DFT results

Formula	Symmetry	System	Method	Result
AuFrBr2Cl	I4/mmm	-	r²SCAN+rVV10	EFG V_zz (Fr) -0.95 ×10²¹ V/m²; Fr-site field-gradient asymmetry parameter 0.00; EFG V_zz (Br) 56.2 ×10²¹ V/m²; Br-site field-gradient asymmetry parameter 0.06; unsigned quadrupole coupling constant (QCC) of Br 419 MHz; highest pure quadrupole resonance frequency of bromine 210 MHz
TiW2Si2C5	P3m1	-	optB88-vdW	atomic volume 12 A^3/atom
InGa8Al2	C2/m	-	r2SCAN	5s orbital population per In atom (occupied states) 1.0; E_F-referenced center of mass of the occupied In 5s partial DOS -5.43 eV; 5p orbital population per In atom (occupied states) 1.9; E_F-referenced center of mass of the occupied In 5p partial DOS -3.54 eV; 4s orbital population per Ga atom (occupied states) 1.1; E_F-referenced center of mass of the occupied Ga 4s partial DOS -5.88 eV
Co5Mn	Cmmm	-	r2SCAN	EFG V_zz (Mn) -0.91 ×10²¹ V/m²; Mn-site field-gradient asymmetry parameter 0.51; unsigned quadrupole coupling constant (QCC) of Mn 7.23 MHz; highest pure quadrupole resonance frequency of manganese 2.07 MHz
RbGeSbBr6	P312	-	HSE06	calculated minimum vertical band gap 3.463 eV
AlxGa1−xN (x = 0.0625)/In0.375Al0.1875Ga0.4375N heterostructure, (0001) orientation, at the in-plane lattice constant of Mg0.25Zn0.75O	-	-	HSE06+SOC	CBM of In0.375Al0.1875Ga0.4375N relative to Al0.0625Ga0.9375N -0.737 eV; calculated band gap of Al0.0625Ga0.9375N 3.131 eV; calculated band gap of In0.375Al0.1875Ga0.4375N 2.213 eV
Sn4Zn3AgBa2	P-4m2	neutral Sn vacancy defect (v(Sn)) (site 2 of 3), periodic cell with 30 atoms	r2SCAN	D(E) averaged from about 0.4 eV below to about 0.4 eV above E_F 0.292 states/eV per atom
GaInTe2I2	P1	-	LDA	atomic volume 35 A^3/atom
RuMnNa2O6	P2_1/c	-	HSE06	calculated bandgap 0.6 eV
Nb3TaTi8Ga4Sc4Sb4O48 (010) surface	Cm	-	r2SCAN	surface formation energy 1.1 J m-2
Cu2SiS3	Cmc2_1	evaluated at temperature T = 300 K	r2SCAN	phonon frequency below which 50% of the heat is carried 36 1/cm; phonon frequency below which 90% of the heat is carried 64 1/cm
In2CuTe4	C2/m	-	r²SCAN+rVV10	mean Bader charge on copper atoms 0.30 e; mean Bader charge on indium atoms 0.78 e; mean Bader charge on tellurium atoms -0.46 e